rhombohedral Mn2Fe3Nb(PO4)6 (R3)
functional: HSE06
computed Eg: 3.42 eV

rhombohedral ZrP2Se6 (R3)
functional: r2SCAN with spin–orbit coupling
S_undoped(900 K) with DOS scattering: 45 uV/K